Calculated properties

Fe2PdAlC [P4/mmm] was studied in LDA (remark: doubtful), where its unit cell volume equals 55.14 Å³ and its number of formula units Z equals 1.
BiSF [R-3m] was studied in r²SCAN+D4, where its unit cell volume (hexagonal axes) equals 395.1 Å³, its number of formula units Z equals 6 and its volume per atom equals 21.95 Å³.
Within PBE, W2NaP3 [P63/mmc] is found to have a unit cell volume of 201.4 Å³ and a number of atoms in the cell of 12.
Ba9Cs2Se9 [I4/mmm] was studied in r2SCAN, where its unit cell volume equals 1707 Å³ and its number of formula units Z equals 2.
AlYF6 [Fm-3m] was studied in TM, where its unit cell volume equals 502.7 Å³ and its number of atoms in the cell equals 32.
Within r2SCAN, TaIrCa2O6 [R-3] is found to have a unit cell volume (hexagonal axes, 30 atoms) of 356.4 Å³.
Within r2SCAN, GaFeRh2 [I4/mmm] is found to have a unit cell volume (Z = 2) of 107.4 Å³ and a volume per atom of 13.42 Å³.
MgZn2HgSe4 [Pmm2] was studied in MACE-MPA-0 (machine-learned potential), where its unit cell volume (8 atoms) equals 210.0 Å³ and its volume per atom equals 26.25 Å³.
Within r²SCAN+SOC, MoH [P63/mmc] is found to have a unit cell volume (4 atoms) of 34.84 Å³ and a volume per atom of 8.710 Å³.
Within r2SCAN, BiCuCa [P63/mmc] is found to have a unit cell volume of 149.0 Å³ and a number of formula units Z of 2.
Within r²SCAN+D3(BJ), CaMg2As2 [P-3m1] is found to have a unit cell volume of 114.4 Å³ and a number of atoms in the cell of 5.
cubic Cu2Se was studied in r2SCAN, where its unit cell volume equals 192.6 Å³ and its number of atoms in the cell equals 12.
Within PBEsol, Cu2MoWO7 [P-1] is found to have a unit cell volume (Z = 2) of 264.4 Å³.
Within Stillinger-Weber (force field), Cd4SeTe3 [P3m1] is found to have a unit cell volume of 258.6 Å³, a number of atoms in the cell of 8 and a volume per atom of 32.33 Å³.
Within EAM (force field), MoFe2 [P63/mmc] is found to have a unit cell volume of 157.7 Å³, a number of atoms in the cell of 12 and a volume per atom of 13.14 Å³.
Within PBEsol, Hg8S7Se [P3m1] is found to have a unit cell volume of 416.6 Å³ and a number of formula units Z of 1.